| formula | space group | functional | remark | result |
|---|---|---|---|---|
| B4Al2N3P3 | C222 | MACE-MPA-0 (machine-learned potential) | doubtful: it relaxed to a cell whose proportions differ from the given one's by over 8% | conventional cell volume 253.2 Å³; number of formula units Z 2 |
| RbRh8Al6Te2 | P4/mmm | r2SCAN | - | conventional cell volume 293.1 Å³; number of atoms in the cell 17 |
| Cu6CoNi | P-6m2 | MACE-MPA-0 (machine-learned potential) | - | conventional cell volume 93.50 Å³; number of formula units Z 1; volume per atom 11.69 Å³ |
| ordered Sr0.75Ca0.25S | Cmmm | r2SCAN | - | conventional cell volume 423.5 Å³; number of atoms in the cell 16 |
| AgAuBr2 | Ibam | vdW-DF-cx | - | conventional cell volume 417.9 Å³; number of formula units Z 4 |
| Sc5AgZn4 | P4/mmm | r2SCAN | - | conventional cell volume 187.5 Å³; number of formula units Z 1; volume per atom 18.75 Å³ |
| ordered W0.5Mo0.5S2 | Cm | r²SCAN+D3(BJ) | - | conventional cell volume 429.2 Å³; number of atoms in the cell 24 |
| VMoC | P31m | WC | - | conventional cell volume 103.5 Å³; number of formula units Z 3 |
| InAlO3 | R3 | r2SCAN | - | conventional cell volume (hexagonal axes) 324.1 Å³; number of atoms in the cell 30 |
| BiMnO4 | I41/amd | r²SCAN+U | - | conventional cell volume (24 atoms) 335.3 Å³; volume per atom 13.97 Å³ |
| CsInCl3 | I4/m | PBE+D3 | - | conventional cell volume (100 atoms) 3217 Å³ |
| Cu8Au2Ga | P-1 | r2SCAN | - | conventional cell volume (Z = 1) 142.0 Å³ |
| RbHClF | Cm | r2SCAN | - | conventional cell volume 200.6 Å³; number of formula units Z 2; volume per atom 25.07 Å³ |
| In5P2As2Sb | I-4m2 | PET-OMAD-S (machine-learned potential) | - | conventional cell volume 564.7 Å³; number of formula units Z 2; volume per atom 28.24 Å³ |
| orthorhombic germanium monosulfide | Pnma | optB88-vdW | - | conventional cell volume (8 atoms) 173.7 Å³ |
| HoIrGe | Pnma | r2SCAN | - | conventional cell volume (12 atoms) 220.2 Å³ |
| SrMg3O4 | Pm-3m | PBEsol | - | conventional cell volume 94.88 Å³; number of atoms in the cell 8; volume per atom 11.86 Å³ |
| NbAsP | Cm | PBEsol | - | conventional cell volume (Z = 4) 199.8 Å³ |
| FePd2Pt | Pmmm | EAM (force field) | - | conventional cell volume 55.35 Å³; number of formula units Z 1; volume per atom 13.84 Å³ |
| Zr2Ta2Ru | I4/mmm | r2SCAN | - | conventional cell volume 186.3 Å³; number of formula units Z 2 |
| Sr2Rh3Si | R-3m | r2SCAN | - | conventional cell volume (hexagonal axes, 18 atoms) 333.0 Å³ |
| germanium (Ge) | Cmcm | PBE | - | conventional cell volume (8 atoms) 191.7 Å³; volume per atom 23.96 Å³ |
| RaHfTe3 | Pnma | r²SCAN+rVV10 | - | conventional cell volume 701.4 Å³; number of atoms in the cell 20 |
| NaSbSeTe | R3m | PBEsol | - | conventional cell volume (hexagonal axes) 335.9 Å³; number of atoms in the cell 12; volume per atom 27.99 Å³ |
| Ti2N2O | I4/mmm | LDA | - | conventional cell volume 136.3 Å³; number of formula units Z 2 |
| Hf2Fe2IrRhAlIn | I212121 | N12 | - | conventional cell volume (Z = 4) 475.4 Å³ |
| Si5C3 | I-42m | SCAN+rVV10 | - | conventional cell volume (Z = 2) 197.8 Å³ |
| NaN3 | R-3m | r2SCAN | - | conventional cell volume (hexagonal axes, 12 atoms) 172.1 Å³ |
| CrAl | Fd-3m | rMS-RPBEl | - | conventional cell volume (Z = 8) 220.6 Å³ |
| NiAs-type SnCu | - | r2SCAN | - | conventional cell volume (4 atoms) 74.35 Å³; volume per atom 18.59 Å³ |
| Rb3Sb2Br9 | P-3m1 | revPBE+D3 | - | conventional cell volume 513.8 Å³; number of formula units Z 1 |
| La2NiAu3Ga4 | P-4m2 | r2SCAN | - | conventional cell volume (10 atoms) 200.7 Å³ |